compound  symmetry  functional  asymmetry parameter of the electric field gradient at Cr  magnitude of C_Q(Cr) [MHz]  Cr NQR frequency ν_NQR (highest line) [MHz]
Cr₂RbCs₂Cl₇  I4/mmm  r2SCAN+U+rVV10  0.00  3.85  1.92